{"compound": "KTe3Tl", "space_group": "C2/c, #15", "system": "gap: own, wavelength: 2000, thickness: 500", "method": "r2SCAN+rVV10", "computed absorption onset relative to the band gap [eV]": 0.28, "computed Kane energy at the minimum direct band gap [eV]": 0.04, "spread of the absorption onset energy E_onset between polarisations [eV]": 0.08, "linear absorption coefficient at a wavelength of 2000 nm [per μm]": 0.00, "photovoltaic efficiency limit for an absorber thickness of 500 nm [%]": 23.7, "real part of the complex refractive index at 2000 nm": 4.20}
{"compound": "β-tin nitride(0001)", "space_group": "P63/m, #176", "system": "3.4 Å film", "method": "PBEsol", "surface electron affinity χ [eV]": 4.9}
{"compound": "ordered GeBr0.5Cl1.5", "space_group": "P21/m, #11", "method": "optB86b-vdW", "heat of formation [eV per atom]": -0.9}
{"compound": "Rb2MgCrF6", "space_group": "Cmmm", "method": "r2SCAN+U", "volume [A^3/atom]": 14}
{"compound": "B4Be2Li3", "space_group": "C2/m, #12", "method": "PBE", "theoretical density [g/cm^3]": 1.55, "E_hull (compound itself excluded from the hull) [meV per atom]": 51, "cohesion energy [eV per atom]": 4.25, "density of states at the Fermi energy [per eV per atom]": 0.14}
{"compound": "LiNaO", "space_group": "P63/mmc, #194", "method": "PBEsol", "computed band gap [eV]": 2.7}
{"compound": "PtSSn", "space_group": "Pca21, #29", "method": "HSE06", "computed band gap [eV]": 1.0}
{"compound": "B6GdMnNi", "space_group": "Imm2, #44", "method": "PBEsol, quasi-harmonic to first order", "α_L (directional mean, 300 K, PBEsol) [ppm/°C]": 6.5, "average linear thermal expansion coefficient from 300 to 1000 K calculated with PBEsol [ppm/°C]": 8.4, "PBEsol Grüneisen parameter γ at room temperature": 1.41, "isochoric thermal pressure coefficient at room temperature calculated with the PBEsol functional [MPa/K]": 4.37}
{"compound": "InOF", "space_group": "Pbcm", "method": "r²SCAN", "heat of formation [eV per atom]": -2.3}
{"compound": "Ba2F4HgTe", "space_group": "P3m1, #156", "method": "HSE06 with spin-orbit coupling", "proportion of conduction band edge spin polarization along one axis, HSE06 hybrid functional [%]": 50, "CBM spin splitting (HSE06) [meV]": 24, "energy gap E_g from the HSE06 hybrid functional with spin–orbit interaction [eV]": 1.26, "VBM spin splitting (HSE06) [meV]": 0.000, "Rashba spin-orbit coupling parameter at the bottom of the conduction band in HSE06 [eV Å]": 0.99, "α_R (VBM, HSE06) [eV Å]": 0.00}
{"compound": "β-gallium(II) sulfide", "space_group": "P63/mmc, #194", "system": "free-standing 2D crystal, 4 layers", "method": "PBE+D3(BJ)", "cleaving energy [J/m²]": 0.3}
{"compound": "CPtZr2", "space_group": "P63/mmc, #194", "method": "r²SCAN", "theoretical density [g/cm^3]": 9.90, "E_hull (compound itself excluded from the hull) [meV per atom]": 199, "cohesion energy [eV per atom]": 7.07, "density of states at the Fermi energy [per eV per atom]": 0.34}
{"compound": "Co4MnSc", "space_group": "F-43m, #216", "system": "double counting: fixed, kelvin: 600", "method": "PBEsol+DMFT at 600 K with a fixed double counting, paramagnetic", "charge gap of the paramagnetic DMFT solution [eV]": 0.0, "maximum persistent local magnetic moment along one axis in the paramagnetic state (DMFT) [μB]": 3.8, "maximum DMFT instantaneous local moment √⟨m_z²⟩ [μB]": 3.88}
{"compound": "F2KOSc", "space_group": "P4/mmm, #123", "method": "r2SCAN+rVV10", "heat of formation [eV per atom]": -3.6}
{"compound": "gallium arsenide", "system": "Ga(i)[0], 54-atom cell", "method": "PBE+D3(BJ)", "computed widest DOS gap near the Fermi level E_F [eV]": 0.295, "computed E_LUMO − E_HOMO [eV]": 0.000, "experiment": "undoped GaAs (sphalerite, F-43m): band gap = 1.42 eV (298 K)"}
{"compound": "Mo3S8V", "space_group": "Imm2, #44", "method": "r2SCAN+D3(BJ)", "computed band gap [eV]": 0.0}